Formula & Space group & Case & Theory & Remark & Result & expt. \\
\hline
triclinic BaSb2F12 & P-1, no. 2 & S replacing F, site 2i at 0.24 0.4 0.55 & r²SCAN+rVV10 with HSE06 band edges & further charges may be stable & unpaired electrons (charge +3) 0.00; unpaired electrons (charge +2) 1; unpaired electrons (charge +1) 2; unpaired electrons (charge 0) 1; unpaired electrons (charge -1) 0.00 & - \\
orthorhombic BaTe2O6 & Cmcm, no. 63 & - & r2SCAN & - & electron Frohlich coupling 3.96; electron polaron binding 194 meV; electron polaron mass 2.9 m_e; hole Frohlich coupling 7.36; mean longitudinal polar phonon 47 meV & - \\
orthorhombic ZnSn2O5 & Cmcm, no. 63 & O vacancy, site 8f at 0 0.05 0.11 & r²SCAN with HSE06 band edges & - & unpaired electrons (charge +2) 0.00; unpaired electrons (charge +1) 1; unpaired electrons (charge 0) 0.00 & - \\
Ba(PF6)F & P-1 & holes & HSE06 with spin–orbit coupling & - & Seebeck coefficient at 300 K (doping 1e+18 per cm³) 718 μV/K; Seebeck coefficient at 300 K (doping 1e+19 per cm³) 520 μV/K; Seebeck coefficient at 300 K (doping 1e+20 per cm³) 320 μV/K; Seebeck coefficient at 300 K (doping 1e+21 per cm³) 107 μV/K & - \\
Rb2HgO2(001) [I4/mmm] on InP(110) [F-43m], coincidence cell 2 & - & - & r²SCAN+rVV10 & - & work of separation 0.188 J/m²; shortest distance across 3.43 Å; interface dipole -1.03 eV & - \\
monoclinic Ba8SrCa2 & C2/m, no. 12 & - & r2SCAN & - & shear modulus 5.3 GPa; Young's modulus 13.5 GPa; Poisson ratio 0.27; density 3.09 g/cm³; hydrostatic bulk modulus 9.7 GPa; universal anisotropy index 2.6 & - \\
hexagonal ZnTe & P6422, no. 181 & at 4 GPa & GLLB-SC & - & calculated band gap 1.1 eV & ZnTe (F-43m) at ambient pressure: band gap = 2.2 eV (approximate) \\
NaSr2LaSe4 & P2/m & -1.5% biaxial strain in the (001) plane & r2SCAN & - & lowest optical phonon at the zone centre (negative if imaginary) 65.16 cm⁻¹; mean electronic relative permittivity 5.154; long-wavelength refractive index (mean over directions) 2.270 & - \\
orthorhombic Sr3In2Sn & Cmmm, no. 65 & - & r2SCAN & - & shear modulus 17.8 GPa; Young's modulus 45.0 GPa; Poisson ratio 0.27; density 5.08 g/cm³; hydrostatic bulk modulus 31.7 GPa & - \\
BaSc2O4 & C2/c & - & HSE06 & - & calculated band gap 5.6 eV & - \\
In0.2Sc1.8Ge2O7 & C2/m, no. 12 & randomly mixed alloy & r2SCAN & - & volume 12 Å³/atom & - \\
monoclinic Ca3Ag3Sn & C2/m, no. 12 & - & r2SCAN & - & field gradient Vzz (Sn) 7.77 ×10²¹ V/m²; field gradient's asymmetry (Sn) 0.35 & - \\
orthorhombic VRh2Cu & Pmmn, no. 59 & - & r2SCAN & - & interband ε2 (3 eV) 25; interband ε2 (5 eV) 7.3 & - \\
rhombohedral ordered LaIn0.25Ga0.75 (11-20) surface & R-3m, no. 166 & 8.0 Å film & HSE12s & doubtful: the cell's symmetry or starting geometry may have kept it from a lower structure & density of states within about 0.2 eV of the Fermi level 0.987 states/eV per atom & - \\
tetragonal SrRuO4 & I41/a, no. 88 & at 300 K & r2SCAN & - & frequency below which heat is carried (50%) 54 cm-1; frequency below which heat is carried (90%) 212 cm-1 & - \\
monoclinic SrAlGeN3 & Cc, no. 9 & - & r²SCAN+rVV10 & - & volume 13 Å³/atom & - \\